[PBEsol+DMFT] VRu3 (P63/mmc): Sommerfeld parameter γ = 17.844 mJ/(mol K²)
[PBEsol+DMFT] VMnFeGa (F-43m): Sommerfeld parameter γ = 17.704 mJ/(mol K²)
[GGA-PBEsol] HgSnSe (P3m1): minimum optical phonon frequency ω_min at the Γ point (imaginary modes negative) = 69.96 cm-1, mean coefficient of linear thermal expansion at room temperature = 25.13 10⁻⁶/K, Grüneisen constant γ at room temperature = 1.292, CP(T = 300 K) = 75.96 J/(mol K), entropy at 298.15 K = 159.72 J/(mol K)
[r²SCAN] Mg2IrAg (P4/mmm): energy above the ground-state hull = 13 meV per atom, cohesive energy (E_coh) = 3.65 eV atom⁻¹, total DOS at the Fermi energy = 0.29 per eV per atom, bare Sommerfeld coefficient = 2.72 mJ/(mol K²), ρ_calc = 9.07 g/cm3, spin-orbit-corrected formation energy per atom = -0.281 eV atom⁻¹
[r²SCAN] Tl2PaOs3O12 (R-3m): energy above the ground-state hull = 63 meV per atom, cohesive energy (E_coh) = 5.41 eV atom⁻¹, total DOS at the Fermi energy = 0.36 per eV per atom, bare Sommerfeld coefficient = 15.5 mJ/(mol K²), ρ_calc = 8.30 g/cm3, spin-orbit-corrected formation energy per atom = -1.572 eV atom⁻¹
[PBEsol+DMFT] Sc3FeN (Pm-3m): Sommerfeld parameter γ = 41.940 mJ/(mol K²)
[r²SCAN] NbWMo6 (P4/mmm): energy above the ground-state hull = 5 meV per atom, cohesive energy (E_coh) = 6.07 eV atom⁻¹, total DOS at the Fermi energy = 0.41 per eV per atom, bare Sommerfeld coefficient = 7.76 mJ/(mol K²), ρ_calc = 11.11 g/cm3, spin-orbit-corrected formation energy per atom = -0.046 eV atom⁻¹
[PBEsol+DMFT] Zr2VIn (P4/mmm): Sommerfeld parameter γ = 21.236 mJ/(mol K²)
[r²SCAN] MnPd9Te2 (P4/mmm): energy above the ground-state hull = 79 meV per atom, cohesive energy (E_coh) = 3.96 eV atom⁻¹, total DOS at the Fermi energy = 0.67 per eV per atom, bare Sommerfeld coefficient = 19.1 mJ/(mol K²), ρ_calc = 10.9 g/cm3, spin-orbit-corrected formation energy per atom = -0.231 eV atom⁻¹
[r²SCAN] YNiSiC (P4/nmm): energy above the ground-state hull = 63 meV per atom, cohesive energy (E_coh) = 5.90 eV atom⁻¹, total DOS at the Fermi energy = 0.36 per eV per atom, bare Sommerfeld coefficient = 3.36 mJ/(mol K²), ρ_calc = 5.42 g/cm3
[r²SCAN] Zr3Mo4 (I4/mmm): energy above the ground-state hull = 96 meV per atom, cohesive energy (E_coh) = 5.67 eV atom⁻¹, total DOS at the Fermi energy = 0.86 per eV per atom, bare Sommerfeld coefficient = 14.14 mJ/(mol K²), ρ_calc = 8.47 g/cm3
[r²SCAN] KCrO3Cl (potassium chlorochromate) (P21/c): vibrational entropy at 50 K = 30.6 J/(mol K), vibrational entropy at 100 K = 73.2 J/(mol K), vibrational entropy at 200 K = 136.2 J/(mol K), vibrational entropy at 298 K = 180.0 J/(mol K), vibrational entropy at 600 K = 270.0 J/(mol K), vibrational entropy at 1000 K = 342.0 J/(mol K)